DFT results

We ran r2SCAN+rVV10 on Rb3Pr2HoTe6 in C2/m and found that its n-type DOS effective mass is 1.3 m₀, its conduction-band effective DOS at 300 K is 3.9e+19 cm⁻³, its energy difference between the first and second conduction bands is 0.18 eV, its hole effective mass mp* is 0.55 m₀, its density-of-states mass md* for holes is 1.0 m₀ and its VB effective density of states at 300 K is 2.7e+19 cm⁻³.
When Ba2 Co1 O4 in #14 is calculated with r2SCAN+U, the density ρ is 5.56 g/cm³ and the E_hull (compound itself excluded from the hull) is -19 meV atom⁻¹.
When F incorporated on the S sublattice in Ag1 Bi1 Ca2 S4 in #42 (8c site (0, 0.25, 0.47), most favorable growth conditions for this defect) is calculated with r2SCAN with HSE06 band edges, the energy of defect formation with the Fermi level at the gap centre is 1.29 eV.
We ran r2SCAN+U+rVV10 on Br6 Cs2 Mn1 Sn1 in #225 and found that its maximum integrated spin magnetization within an atomic sphere is 4.52 μB.
We ran HSE06 on B2OS2 in P-3m1 and found that its calculated E_gap is 4.20 eV.
When Br4 Cl2 K2 Mo1 in #12 is calculated with r2SCAN+U+rVV10 shifted to the HSE06 gap, the refractive index n for 589 nm light polarised at 38° to the c axis is 2.21, the refractive index at 589 nm for light polarized at 21° to b is 2.29 and the refractive index at 589 nm in a direction 5° from the a axis is 2.63.
We ran r2SCAN on MnCo3 in I4/mmm and found that its avg. Bader vol. (Mn) is 10.8 Å^3 and its avg. Bader vol. (Co) is 12.0 Å^3.
We ran r2SCAN on La1 Sc1 Zn10 in #47 and found that its cell volume per atom is 16.7 Å³ per atom.